DFT results

r²SCAN with HSE06's shift predicts that As15Si9Te56S20 glass (remark: a learned potential made the glass) has a refractive index at 1550 nm of 3.798. r²SCAN with HSE06's shift predicts that Sb37Te55Se8 glass (remark: a learned potential made the glass) has a refractive index at 1550 nm of 4.999. r²SCAN with HSE06's shift predicts that As27Si6Te49S18 glass (remark: a learned potential made the glass) has a refractive index at 1550 nm of 3.791. r²SCAN with HSE06's shift gives Ge22Se53Te25 glass (remark: a learned potential made the glass) a refractive index at 1550 nm of 2.868. r²SCAN with HSE06's shift predicts that Sb19Te65S16 glass (remark: a learned potential made the glass) has a refractive index at 1550 nm of 4.567. r²SCAN with HSE06's shift predicts that As31Ge28Se25Te16 glass (remark: a learned potential made the glass) has a refractive index at 1550 nm of 3.686. r²SCAN with HSE06's shift predicts that As19Se81 glass (remark: a learned potential made the glass) has a refractive index at 1550 nm of 2.748. r²SCAN with HSE06's shift gives As28Sb23Se25Te24 glass (remark: a learned potential made the glass) a refractive index at 1550 nm of 3.880. r²SCAN with HSE06's shift gives Sb18Ge14Te51Se17 glass (remark: a learned potential made the glass) a refractive index at 1550 nm of 4.200. r²SCAN with HSE06's shift predicts that Sb25Te75 glass (remark: a learned potential made the glass) has a refractive index at 1550 nm of 5.225. r²SCAN with HSE06's shift gives Sb40Ge14Se46 glass (remark: a learned potential made the glass) a refractive index at 1550 nm of 3.884. r²SCAN with HSE06's shift gives Ga12Sb7Te43S38 glass (remark: a learned potential made the glass) a refractive index at 1550 nm of 3.913. r²SCAN with HSE06's shift gives Ga26S74 glass (remark: a learned potential made the glass) a refractive index at 1550 nm of 2.188. r²SCAN with HSE06's shift predicts that amorphous Ge49Te33Se18 (remark: a learned potential made the glass) has a refractive index at 1550 nm of 4.436. r²SCAN with HSE06's shift predicts that Sb22Ge20Se43S15 glass (remark: a learned potential made the glass) has a refractive index at 1550 nm of 2.991. r²SCAN with HSE06's shift gives Sb26Te53Se21 glass (remark: a learned potential made the glass) a refractive index at 1550 nm of 4.573.